First-principles data

## hexagonal scandium monotelluride (ScTe) (P63/mmc), (20-23) surface
DFT (r2SCAN) results
remark: perhaps lowered by a distortion
surface energy σ: 0.69 J/m2

## orthorhombic ordered Cd0.75Zn0.25O(210) (Pmn21)
DFT (r2SCAN) results
surface energy σ: 0.92 J/m2

## cubic ZnMn2S4(111) (Fd-3m), terminated by half a layer of Mn over Zn
DFT (r2SCAN) results
surface energy σ: 0.62 J/m2

## orthorhombic CsK2LiGe2Si2(011) (Pnma)
DFT (r2SCAN) results
remark: perhaps lowered by a distortion
surface energy σ: 0.33 J/m2

## trigonal Nb3V4Sn2(11-20) (P-3m1), film thickness 9.0 Å
SG4 results
remark: doubtful: it includes the strain energy of another functional's geometry
surface energy σ: 2.21 J/m2

## tetragonal GaBi2Te(111) (P4/mmm)
r²SCAN+rVV10 results
remark: perhaps lowered by a distortion
surface energy σ: 0.33 J/m2

## trigonal Mn2Co3Ge(10-10) (P-3m1), film thickness 6.9 Å
hybrid DFT (HSE06) results
remark: doubtful: it includes the strain energy of another functional's geometry
surface energy σ: 1.95 J/m2

## hexagonal Ti3Rh2In3(11-20) (P-62m)
DFT (r2SCAN) results
surface energy σ: 1.62 J/m2